Calculated properties

LaYTi2O6 [P4/mmm], on the lattice of LaYSc2O6 by PBEsol+DMFT => Sommerfeld coefficient γ 16.92 mJ/(mol K²)
Ga2Al6Mn [P-62m] by PBEsol+DMFT => Sommerfeld coefficient γ 7.731 mJ/(mol K²)
GaZn8Ni6(0001) slab [R-3], d_slab = 9.7 Å by PBEsol+DMFT => Sommerfeld coefficient γ 27.45 mJ/(mol K²)
AlNi6Ta [P4/mmm] by PBEsol+DMFT => Sommerfeld coefficient γ 2.976 mJ/(mol K²)
CaFeIrP2 [I-4m2], (100) surface, 5.8 Å film by PBEsol+DMFT (remark: doubtful: the cells may differ in a second way, such as a distortion that only some of them made, so their differences needn't come from the stated change) => Sommerfeld coefficient γ 12.555 mJ/(mol K²)
Pd2BaSb2 [I4/mmm], +3.6% axial strain along [100] at fixed cross-section by PBEsol+DMFT => Sommerfeld coefficient γ 4.970 mJ/(mol K²)
Ni2La [Fd-3m], fixed LaRh2 cell by PBEsol+DMFT => Sommerfeld coefficient γ 4.086 mJ/(mol K²); vs experimental value: unstrained Ni2La (phase not stated): Sommerfeld coefficient 12.519 mJ/(mol K²) (low-temperature heat capacity)
titanium nitride (TiN) [P-62m] by PBEsol+DMFT => Sommerfeld coefficient γ 5.578 mJ/(mol K²); vs experimental value: TiN (B1, Fm-3m): Sommerfeld coefficient 3.3 mJ/(mol K²) (low-temperature specific heat)
PdCo, slab cut parallel to the (0001) plane, thickness ≈ 8 Å, indexed as {111} in the underlying cubic cell by PBEsol+DMFT => Sommerfeld coefficient γ 52.82 mJ/(mol K²)
Au2Cu2Ni5 [Immm], -1% biaxial strain parallel to (001) by PBEsol+DMFT => Sommerfeld coefficient γ 71.964 mJ/(mol K²)
CsCl-type cobalt monosilicide (CoSi) [Pm-3m], (001)-plane biaxial strain: -2.25%, cell clamped out of plane by PBEsol+DMFT => Sommerfeld coefficient γ 6.226 mJ/(mol K²); vs experimental value: unstrained CoSi (P213): Sommerfeld coefficient 1.3 mJ/(mol K²)
Ru2ZrGe2 [I4/mmm] by PBEsol+DMFT => Sommerfeld coefficient γ 4.475 mJ/(mol K²)
BaCoRhAsP [C222], 1 + 1 superlattice by PBEsol+DMFT => Sommerfeld coefficient γ 14.525 mJ/(mol K²)
Rh5Pt4 [I4/mmm], -0.75% uniaxial strain along [110] by PBEsol+DMFT => Sommerfeld coefficient γ 43.389 mJ/(mol K²)
Ga2Ru3Sr [P6/mmm] by PBEsol+DMFT => Sommerfeld coefficient γ 36.210 mJ/(mol K²)
CrCl6 [P-31m] by PBEsol+DMFT => Sommerfeld coefficient γ 21.112 mJ/(mol K²)
GaCuRhTa [F-43m] by PBEsol+DMFT (remark: doubtful: the average over energy may be far from the value at the Fermi level itself, and can even change the other way) => Sommerfeld coefficient γ 1.796 mJ/(mol K²)
Rh3Ta, slab cut parallel to the (111) plane, thickness ≈ 11 Å by PBEsol+DMFT => Sommerfeld coefficient γ 9.548 mJ/(mol K²)
CuNi2Se6 [C2/m] by PBEsol+DMFT => Sommerfeld coefficient γ 11.448 mJ/(mol K²)
AgCo6Ni [P4/mmm] by PBEsol+DMFT => Sommerfeld coefficient γ 187.20 mJ/(mol K²)
Pd3CoTi8 [P4/mmm], +2% biaxial strain parallel to (110) by PBEsol+DMFT => Sommerfeld coefficient γ 28.81 mJ/(mol K²)
AlTi2N [P63/mmc], -1.5% biaxial strain parallel to (11-20) by PBEsol+DMFT => Sommerfeld coefficient γ 5.544 mJ/(mol K²); vs experimental value: unstrained AlTi2N (MAX phase, P63/mmc): Sommerfeld coefficient 5.92 mJ/(mol K²) (low-temperature heat capacity)
Co3Mo(0 0 1) slab [Pmmn], d_slab = 8.8 Å by PBEsol+DMFT => Sommerfeld coefficient γ 31.608 mJ/(mol K²)
Mo2RuIr5Al4 [I4/mmm] by PBEsol+DMFT => Sommerfeld coefficient γ 8.32 mJ/(mol K²)
GaAlZnV [I-4m2], 1:1 superlattice by PBEsol+DMFT => Sommerfeld coefficient γ 7.440 mJ/(mol K²)
NiHfSi2(1 0 0) slab [P4/nmm], d_slab = 7.3 Å by PBEsol+DMFT => Sommerfeld coefficient γ 6.536 mJ/(mol K²)
W3NbSe6Te2 [P-6m2] by PBEsol+DMFT => Sommerfeld coefficient γ 19.81 mJ/(mol K²)
ScNiCuAl [P-3m1] by PBEsol+DMFT => Sommerfeld coefficient γ 6.052 mJ/(mol K²)
TaPd5Zn4 [P4/mmm] by PBEsol+DMFT => Sommerfeld coefficient γ 7.29 mJ/(mol K²)
NiB4 [R-3m], -1.6% biaxial strain parallel to (0001) by PBEsol+DMFT => Sommerfeld coefficient γ 1.800 mJ/(mol K²)
MoVSb4 [Cm] by PBEsol+DMFT => Sommerfeld coefficient γ 11.796 mJ/(mol K²)
NiIrO4(0 0 1) slab [P2/c], d_slab = 10.0 Å by PBEsol+DMFT => Sommerfeld coefficient γ 38.196 mJ/(mol K²)